| Compound | Space group | Theory | Remark | Result |
|---|---|---|---|---|
| ClNSr$_2$ | R$\bar{3}$m | vdW-DF2 | - | unit cell volume (hexagonal axes, Z = 3) 292.7 Å³ |
| tin carbide SnC$_7$ | P$\bar{4}$3m | r2SCAN-L | - | unit-cell volume 65.24 Å³; number of atoms in the cell 8 |
| As$_2$Ga$_3$Sb | I$\bar{4}$m2 | PBEsol | - | volume of the conventional unit cell (12 atoms) 297.7 Å³; volume per atom 24.81 Å³ |
| intermetallic Pd$_4$Au$_3$Ag$_2$In$_3$ | Imm2 | MACE-MPA-0 (machine-learned potential) | - | cell volume 424.9 Å³; number of formula units Z 2 |
| SSe$_3$Te$_2$Ti$_3$ | P3m1 | r2SCAN+D3(BJ) | - | cell volume 208.1 Å³; number of formula units Z 1 |
| CdClI$_3$Rb$_2$ | Immm | PBE+D3(BJ) | - | unit cell volume (Z = 2) 566.3 Å³ |
| Mn2Pt5Co | P3m1 | PBEsol | - | cell volume V (Z = 1) 113.0 Å³; volume per atom 14.13 Å³ |
| NSiTaZr | R3m | PET-OMat-S (machine-learned potential) | doubtful: it relaxed to a cell whose proportions differ from the given one's by over 8% | cell volume (hexagonal axes, Z = 3) 176.6 Å³; volume per atom 14.72 Å³ |